PBEsol+DMFT predicts that CoFe [C2/m, No. 12] has an electronic heat capacity coefficient γ of 15.562 mJ/(mol K²). When MoAl4 (Cm) is measured, the density is 4.287 g/cm³ (X-ray). DFT-r2SCAN gives MoAl₄ [Cm, No. 8] an energy above hull of 44 meV/atom, a cohesive energy of 4.26 eV/atom, a states at Fermi level of 0.37 per eV per atom, an unenhanced Sommerfeld coefficient of 4.35 mJ/(mol K²) and a density of 4.28 g/cm³. DFT-r2SCAN predicts that TiW4Cr [C2/m] has an energy above hull of 89 meV/atom, a cohesive energy of 6.66 eV/atom, a states at Fermi level of 0.50 per eV per atom, an unenhanced Sommerfeld coefficient of 7.08 mJ/(mol K²), a density of 15.24 g/cm³ and a formation energy with spin-orbit coupling of 0.031 eV/atom. PBEsol+DMFT gives La2Ru2Cd [Immm] an electronic heat capacity coefficient γ of 11.050 mJ/(mol K²). DFT-PBEsol gives WMoIrPt [Pmmm, No. 47] a lowest optical phonon at the zone centre (negative if imaginary) of 95.16 cm⁻¹, a mean linear thermal expansion coefficient at 300 K of 6.483 10⁻⁶/K, a mean Grüneisen parameter at 300 K of 2.416, a heat capacity at constant pressure at 300 K of 98.24 J/(mol K) and an entropy at 298.15 K of 139.20 J/(mol K). DFT-r2SCAN gives Ca₄Pd₄Ge₃ [C2/c, No. 15] an energy above hull of 0.0 meV/atom, a cohesive energy of 4.15 eV/atom, a states at Fermi level of 0.37 per eV per atom, an unenhanced Sommerfeld coefficient of 9.5 mJ/(mol K²) and a density of 5.92 g/cm³. DFT-r2SCAN predicts that Ti₃Nb₂Rh₂ [I4/mmm, No. 139] has an energy above hull of 29 meV/atom, a cohesive energy of 5.90 eV/atom, a states at Fermi level of 0.73 per eV per atom, an unenhanced Sommerfeld coefficient of 12.11 mJ/(mol K²) and a density of 8.00 g/cm³. DFT-r2SCAN predicts that Zn-doped Cu₃Sn (Zn on 6/30 Cu sites) (remark: it fails the test of stability) has a volume change on forming from the elements of -7.95 %, a heat of formation of 0.0189 eV/atom and an energy above competing phases of 0.077 eV/atom.